triclinic C6H5K2NaO7 (No. 2); r2SCAN+rVV10; electron density of states mass: 2.3 m_e; effective density of conduction states at 300 K: 8.6e+19 per cm³; distance to the next conduction band: 0.12 eV; hole mass: 7.3 m_e; hole density of states mass: 7.0 m_e; effective density of valence states at 300 K: 4.6e+20 per cm³
orthorhombic Sc12Ni5Pb (No. 71); r2SCAN meta-GGA (remark: the magnetic order is undecided); largest atomic moment: 0.22 μB; magnetisation: 0.03 T; size of the spin polarisation at Fermi level: 14 %
LuCuW2O8 (P2/c); r2SCAN meta-GGA; electronic permittivity: 6.41; ionic permittivity: 11.4; refractive index: 2.53; birefringence: 0.402; reflectance below the gap: 0.188; electronic polarisability: 22.0 Å³ per formula unit
spinel CuZr2S4; r2SCAN meta-GGA; superconducting temperature at other mu star (0.10): 2.1 K; superconducting temperature at other mu star (0.16): 0.58 K
C14 Mo2Co3Si; r2SCAN meta-GGA; interband ε2 (3 eV): 26; interband ε2 (5 eV): 9.9
hexagonal KLuO2 (No. 194), at 10 GPa; HSE06+BSE (remark: doubtful); binding energy of the lowest direct exciton: 0.699 eV; energy of the lowest bright exciton: 5.386 eV; refractive index at 589 nm with excitons: 1.983
orthorhombic TaNiB2 (No. 62); HSE06+SOC; undoped Seebeck coefficient (c, 300 K): 12 μV/K; undoped Seebeck coefficient (c, 600 K): 27 μV/K; undoped Seebeck coefficient (c, 900 K): 32 μV/K
monoclinic PdTi2Se4 (No. 12); r2SCAN meta-GGA; elastic constant (C44): 45.6 GPa; elastic constant (C55): 37.1 GPa; elastic constant (C66): 19.2 GPa; elastic constant (C15): 1.2 GPa; elastic constant (C25): 5.6 GPa; elastic constant (C35): -6.0 GPa
monoclinic Ba5GaI5 (No. 12); r2SCAN+rVV10; states at the Fermi level per eV per atom of its element (Ba 5d): 0.25; states at the Fermi level per eV per atom of its element (Ga 4s): 0.002; states at the Fermi level per eV per atom of its element (Ga 4p): 0.83; states at the Fermi level per eV per atom of its element (I 5p): 0.013
monoclinic SrBiGaO5 (No. 15), hole carriers; r2SCAN+SOC; highest power factor over relaxation time (300 K): 15 ×10¹⁰ W/(m K² s); highest power factor over relaxation time (600 K): 19 ×10¹⁰ W/(m K² s); highest power factor over relaxation time (900 K): 19 ×10¹⁰ W/(m K² s)
monoclinic EuCdB5O10 (No. 14), at 300 K; r2SCAN meta-GGA; median free path (heat carriers): 37 nm; median speed (heat carriers): 2.8 km/s; median lifetime (heat carriers): 14 ps
monoclinic Li3Zn2SbO6 (No. 12), substitutional aluminum impurity at the zinc site (Al_Zn), in the growth that favours it most; r2SCAN with HSE06 band edges (remark: further charges may be stable); formation energy with Fermi level at valence band top (charge +1): -2.31 eV; formation energy with Fermi level at valence band top (charge -1): 6.48 eV
(10-1) monoclinic LiLuTaN3 surface (No. 5); r2SCAN meta-GGA; surface ionization energy: 4.13 eV
monoclinic MnSbSe2I (No. 12); r2SCAN+rVV10 shifted to the HSE06 gap; refractive index at long wavelengths: 3.11; electronic permittivity: 9.65; refractive index at 589 nm: 3.71; birefringence at long wavelengths: 0.384; birefringence at 589 nm: 0.749; onset of direct absorption at 1 per μm: 2.15 eV
trippkeite (CuAs2O4); AM05; spin moment of Cu: 0.59 μB
β-MnSe; r2SCAN meta-GGA; nearest neighbours (Mn–Se): 2.53 Å